DFT results

| crystal | symmetry | functional | result |
|---|---|---|---|
| Li3Sc(BO3)2 | P21/c, #14 | r2SCAN | r.m.s. amplitude of vibration of boron parallel to the a axis at 298 K 0.070 Å; rms displacement of B along the b axis at 298 K 0.077 Å; √⟨u_c²⟩ of B at 298 K 0.070 Å; r.m.s. amplitude of vibration of oxygen parallel to the a axis at 298 K 0.078 Å; rms displacement of O along the b axis at 298 K 0.096 Å; √⟨u_c²⟩ of O at 298 K 0.081 Å |
| MgZnSi2As4 | I-4, #82 | r2SCAN | √⟨u_c²⟩ of As at 298 K 0.092 Å; root mean square atomic displacement (As, ⊥ c, 298 K) 0.088 Å |